Simulation summary

Ru₂MgSr₆O₁₂ (C2/m) (at 300 kelvin) was studied in r2SCAN, where its cubic forces at classical thermal displacements percent of harmonic equals 15 and its four phonon percent of heat carrying phonons scattering equals 13.
Within r2SCAN, Zn₂Ba₂AsPO (Cm) (at 300 kelvin) is found to have a cubic forces at classical thermal displacements percent of harmonic of 23, a four phonon percent of heat carrying phonons scattering of 7 and a tunnelling percent of conductivity of 5.
Cr₄GaMnS₈ (F-43m) (at 300 kelvin) was studied in r2SCAN, where its cubic forces at classical thermal displacements percent of harmonic equals 18, its four phonon percent of heat carrying phonons scattering equals 3 and its tunnelling percent of conductivity equals 2.
Within r2SCAN+rVV10, BeSnSb2 (I-42d) (at 300 K) is found to have a cubic forces at classical thermal displacements percent of harmonic of 17, a four phonon percent of heat carrying phonons scattering of 8 and a tunnelling percent of conductivity of 0.00.
Within r2SCAN+U, Mn₅O₈ (C2/m) (at 600 kelvin) is found to have a cubic forces at classical thermal displacements percent of harmonic of 19, a four phonon percent of heat carrying phonons scattering of 10 and a tunnelling percent of conductivity of 8.
NaCa2IO6 (P21/c) (at 300 K) was studied in r2SCAN, where its cubic forces at classical thermal displacements percent of harmonic equals 14, its four phonon percent of heat carrying phonons scattering equals 13 and its tunnelling percent of conductivity equals 16.
GeSi64 (P-43m) (at 600 K) was studied in r2SCAN, where its cubic forces at classical thermal displacements percent of harmonic equals 22 and its four phonon percent of heat carrying phonons scattering equals 11.
Within r2SCAN, NaSr2PuO6 (P21/c) (at 300 K) is found to have a cubic forces at classical thermal displacements percent of harmonic of 14, a four phonon percent of heat carrying phonons scattering of 11 and a tunnelling percent of conductivity of 11.
Within r2SCAN, scheelite-type thorium germanate (at 600 kelvin) is found to have a cubic forces at classical thermal displacements percent of harmonic of 20, a four phonon percent of heat carrying phonons scattering of 6 and a tunnelling percent of conductivity of 10.
RbCrS₂O₈ (P-3) (at 300 kelvin) was studied in r2SCAN+U, where its cubic forces at classical thermal displacements percent of harmonic equals 13.
Within r2SCAN, LiSiON (Pca21) (at 300 K) is found to have a cubic forces at classical thermal displacements percent of harmonic of 14, a four phonon percent of heat carrying phonons scattering of 5 and a tunnelling percent of conductivity of 2.
CsErZnTe3 (Cmcm) (at 300 K) was studied in r2SCAN+rVV10, where its cubic forces at classical thermal displacements percent of harmonic equals 22, its four phonon percent of heat carrying phonons scattering equals 11 and its tunnelling percent of conductivity equals 6.
Cr(SO4)F (P-1) (at 600 K) was studied in r2SCAN+U, where its cubic forces at classical thermal displacements percent of harmonic equals 19, its four phonon percent of heat carrying phonons scattering equals 35 and its tunnelling percent of conductivity equals 20.
aluminum oxyhydroxide (AlO(OH)) (Pmn2₁) (at 600 kelvin) was studied in r2SCAN, where its cubic forces at classical thermal displacements percent of harmonic equals 18, its four phonon percent of heat carrying phonons scattering equals 11 and its tunnelling percent of conductivity equals 5.
Within r2SCAN, Cd₂OSe (I-42d) (at 300 kelvin) is found to have a cubic forces at classical thermal displacements percent of harmonic of 26, a four phonon percent of heat carrying phonons scattering of 19 and a tunnelling percent of conductivity of 4.
tetragonal cadmium diphosphide (at 300 kelvin) was studied in r2SCAN, where its cubic forces at classical thermal displacements percent of harmonic equals 18, its four phonon percent of heat carrying phonons scattering equals 8 and its tunnelling percent of conductivity equals 1.